Mn₂VO₅ (space group C2/c); Meep, on r2SCAN+U with the gap of HSE06; extinction ratio of the wire grid at 248 nm: 24.3 dB; 248 nm transmittance as a wire-grid polarizer: 49 %
ordered GeTe₀.₅Se₀.₅ (space group R3̄m), gap: own, wavelength: 248, period: 100, width: 30, height: 150; Meep, on r2SCAN; extinction ratio of the wire grid at 248 nm: 13.1 dB; 248 nm transmittance as a wire-grid polarizer: 45 %
Ba₃HfTa₂S₉ (space group P6₃/mmc), gap: own, wavelength: 248, period: 100, width: 30, height: 150; Meep, on r2SCAN; extinction ratio of the wire grid at 248 nm: 25.9 dB; 248 nm transmittance as a wire-grid polarizer: 47 %
Y3ScO (space group Pm-3m); Meep, on r2SCAN; extinction ratio of the wire grid at 248 nm: 13.2 dB; 248 nm transmittance as a wire-grid polarizer: 39 %
Li₅Cu₂Ni₃O₁₀ (space group P1̄), gap: HSE06, wavelength: 248, period: 100, width: 30, height: 225; Meep, on r2SCAN with the gap of HSE06; extinction ratio of the wire grid at 248 nm: 50.7 dB; 248 nm transmittance as a wire-grid polarizer: 30 %